Simulation summary

## Cs$_8$Bi$_2$Te (cesium bismuth telluride) (space group Immm)
r²SCAN+rVV10 results
mean Bader atomic volume of cesium: 42.8 Å3
mean Bader atomic volume of bismuth: 71.8 Å3
mean Bader atomic volume of tellurium: 66.4 Å3